When MgNi5P2 in Immm is calculated with r²SCAN, the energy above the convex hull is 27 meV per atom, the cohesion energy is 4.47 eV atom⁻¹, the electronic DOS g(EF) is 0.59 per eV per atom, the bare linear specific-heat coefficient γb is 11.12 mJ/(mol K²) and the density is 6.52 g/cm³.